Simulation summary

According to DFT (r2SCAN), Ba1 O6 Pb1 Zr2 in Pmc21, #26 has a unit-cell volume of 296.0 Å³ and a number of formula units Z of 2.
According to PET-OMat-S (machine-learned potential), Cr2 La2 O3 Se2 in I4/mmm, #139 (remark: not the ground state) has a unit-cell volume of 328.5 Å³ and a number of atoms in the cell of 18.
According to DFT (PBEsol), Ge1 Nb2 Sn3 in Fdd2, #43 has a unit-cell volume of 1001 Å³ and a number of formula units Z of 8.
According to MACE-MPA-0 (machine-learned potential), Al1 Cu6 Ni1 in P4/mmm, #123 has a unit-cell volume of 96.42 Å³ and a number of atoms in the cell of 8.
According to DFT (r2SCAN), H2 O2 Pd1 Sr2 in I4/mmm, #139 has a unit-cell volume of 178.9 Å³, a number of formula units Z of 2 and a volume per atom of 12.78 Å³.
According to DFT (PBEsol), Ca4 S1 Se3 in P4/mmm, #123 has a unit-cell volume of 197.2 Å³, a number of formula units Z of 1 and a volume per atom of 24.65 Å³.
At the DFT (PBEsol) level, cubic perovskite PbMoO3 in Pm-3m shows a unit-cell volume of 62.79 Å³ and a number of atoms in the cell of 5.
According to DFT (r2SCAN), Sn5 Te6 in C2/m, #12 has a unit-cell volume of 725.4 Å³ and a number of atoms in the cell of 22.